Calculated properties

cubic NiGe2 (space group Fm-3m, cubic) by the learned potential PET-OMATPES, at its own relaxed structure and not DFT's -> equilibrium volume predicted by a machine-learned interatomic potential 15.27 Å^3/atom, E_f (MLIP energies, MLIP-relaxed geometries) -0.110 eV atom⁻¹, ML-potential decomposition energy (negative if stable, all structures relaxed with the same potential) 60 meV atom⁻¹